| formula | space group | method | remark | result |
|---|---|---|---|---|
| Ca1 N2 Ta1 | R-3m | DFT-r2SCAN | - | cell volume V (hexagonal axes) 144.2 Å³; number of formula units Z 3 |
| Bi1 Se4 Tl3 | I4/mmm | DFT-HSE06 | - | unit cell volume (16 atoms) 453.9 Å³ |
| CdRhCo2C | P4/mmm | rSCAN | doubtful | unit cell volume 60.85 Å³; number of formula units Z 1; volume per atom 12.17 Å³ |
| KMn6O12 | P-1 | r2SCAN+U | - | unit-cell volume 283.3 Å³; number of atoms in the cell 19; volume per atom 14.91 Å³ |
| GeNb2SiSb2 | P-4m2 | PET-OMat-S (machine-learned potential) | - | volume of the unit cell 114.3 Å³; number of atoms in the cell 6 |
| Cu1 Ta3 W2 | P4/mmm | r2SCAN+rVV10 | - | cell volume (6 atoms) 96.58 Å³; volume per atom 16.10 Å³ |
| calcium metaborate | P6/mcc | DFT-r2SCAN | - | unit cell volume (Z = 6) 1118 Å³; volume per atom 26.61 Å³ |
| Heusler TiCo2Al | - | DFT-r2SCAN | - | cell volume V (Z = 4) 195.0 Å³; volume per atom 12.19 Å³ |
| iridium monoboride | P4/nmm | MACE-MPA-0 (machine-learned potential) | - | unit-cell volume (Z = 2) 44.09 Å³; volume per atom 11.02 Å³ |
| Ge3 Na1 | Pm-3m | PBE+D3(BJ) | - | volume of the unit cell (Z = 1) 75.38 Å³; volume per atom 18.84 Å³ |
| MgZn3S2Se2 | R3m | MS0 | doubtful: the cell isn't fully relaxed | cell volume (hexagonal axes) 527.9 Å³; number of formula units Z 3 |
| Fe2 Mn1 Pd1 | Cmmm | DFT-HSE06 | not the ground state; doubtful | conventional cell volume (Z = 2) 116.3 Å³ |
| ordered Cd0.75Zn0.25Te | P-43m | HSE06+D3 | - | unit cell volume 255.2 Å³; number of atoms in the cell 8; volume per atom 31.90 Å³ |
| φ-AgIn2 | I4/mcm | DFT-PBEsol | - | cell volume (Z = 4) 260.3 Å³; volume per atom 21.69 Å³ |
| C1 O1 Zr2 | P4/mmm | rev-vdW-DF2 | - | unit cell volume (4 atoms) 49.69 Å³ |
| Au1 Sb1 Sn1 | F-43m | PET-MAD-S 1.6 (machine-learned potential) | - | conventional cell volume 312.3 Å³; number of formula units Z 4 |
| OsB | P-6m2 | DFT-r2SCAN | - | unit-cell volume 20.62 Å³; number of formula units Z 1 |
| As3 In3 Y10 | P-62m | DFT-r2SCAN | - | unit-cell volume (Z = 1) 427.8 Å³ |
| As1 Lu6 S4 | Cmcm | HISS | - | conventional cell volume (44 atoms) 911.5 Å³ |
| Cs2Te2 | Pbam | r2SCAN+rVV10 | - | cell volume V (Z = 2) 350.0 Å³; volume per atom 43.75 Å³ |
| As4 B1 In5 P2 | P4mm | MACE-MPA-0 (machine-learned potential) | - | unit cell volume (12 atoms) 268.0 Å³ |
| Cr3Si-type trimolybdenum silicide | - | DFT-PBE | - | unit cell volume 118.3 Å³; number of atoms in the cell 8; volume per atom 14.79 Å³ |
| Al2 Ni1 Ti1 | P4/mmm | PET-OMat-S (machine-learned potential) | - | volume of the conventional unit cell (Z = 1) 56.10 Å³ |
| Cu1 P2 Ti6 | P-62m | PET-MAD-S 1.6 (machine-learned potential) | - | volume of the unit cell (Z = 1) 134.5 Å³ |